1. C4H12CaO10 (P-1, triclinic): r2SCAN+rVV10 hole mass 20° off [101] 2.5 m_e, hole mass 9° off [10−1] 8.8 m_e
2. Rb6AuI3Br2 (C2/m, monoclinic): r2SCAN+rVV10 per-atom electron population of the occupied Rb(4p) states 6.0, occupied Rb 4p band center relative to the valence band maximum -9.68 eV, per-atom electron population of the occupied Au(5d) states 10, occupied Au 5d band center relative to the valence band maximum -0.95 eV, per-atom electron population of the occupied I(5p) states 5.7, occupied I 5p band center relative to the valence band maximum -0.75 eV
3. MnGaNbO6 (P42nm): hybrid DFT (HSE06) calculated smallest direct gap 2.41 eV
4. YPt2Li (I4/mmm): hybrid DFT (HSE06) (remark: doubtful: it includes the strain energy of another functional's geometry) ΔH_f -1.0 eV per atom
5. AuInSb2 (P2/m, monoclinic): r2SCAN+rVV10 ΔH_f -0.1 eV per atom
6. AgScI4 (P2/m, monoclinic): r2SCAN+rVV10 calculated smallest direct gap 1.11 eV, calculated band gap with SOC 1.05 eV
7. YPdZn (Cmcm): DFT (r2SCAN) calculated band-gap energy 0.0 eV
8. KSbS3 (P21, monoclinic): r2SCAN+rVV10 E_above_hull 55 meV atom⁻¹, cohesive energy 3.23 eV per atom, volumetric mass density 3.04 g/cm^3, formation energy with SOC -0.637 eV per atom
9. amorphous La2O3-doped HfO2 (22.7 mol% La2O3): r2SCAN+rVV10 (remark: a learned potential made the glass) gravimetric density 8.139 g/cm^3, tensile modulus 114.458 GPa, average cation CN 6.488, average bond length d_avg 2.256 Å, energy of formation -3.764 eV per atom
10. Ag2CdSiSe2S2 (C2, monoclinic): DFT (r2SCAN) (remark: signs depend on the cell's orientation) e34 coefficient -0.18 C/m², e36 coefficient -0.22 C/m²
11. Hf5Ge3 (P63/mcm, hexagonal): vdW-DF3-opt1 electronic DOS in a window of about ±0.4 eV centered on the Fermi energy 0.514 states/eV per atom
12. Ti2CrCo (P4/mmm, tetragonal): DFT (r2SCAN) K_0 144 GPa
13. MgPd3O6 (Cmmm), Na substituting for Mg, 1 in 4: hybrid DFT (HSE06) (remark: doubtful: a missing or small moment may come from starting with too little spin, or none) calculated largest eigenvalue gap in the neighborhood of the Fermi level 1.479 eV
14. Th2N2Se (P-3m1), -1% uniaxial strain along [1-100]: DFT (PBEsol) lowest zone-center optical phonon frequency (negative if imaginary) 99.64 cm^-1, orientationally averaged electronic relative permittivity ε_r,∞ 8.361, mean long-wavelength refractive index 2.892
15. LaZn2Ge2 (C2/m, monoclinic): DFT (r2SCAN) electronic DOS in a window of about ±0.2 eV centered on the Fermi energy 0.371 states/eV per atom, Drude plasma energy ħω_p averaged over directions 5.245 eV, direction-averaged ρλ 13.83 10⁻¹⁶ Ω m²
16. Ca4SnS5 (I4, tetragonal): r2SCAN + spin-orbit coupling undoped Seebeck coefficient at 900 K in the density-of-states scattering model -34 uV/K